Calculated properties

When a dilute Nb solute in Ti3AlC4 (Pm-3m) is calculated with r2SCAN, the ΔH$_{sol}$(Nb) is -3.81 eV, the Nb dissolution enthalpy under solute-saturated conditions is -2.21 eV and the change in supercell volume due to one Nb atom is 3.1 Å³.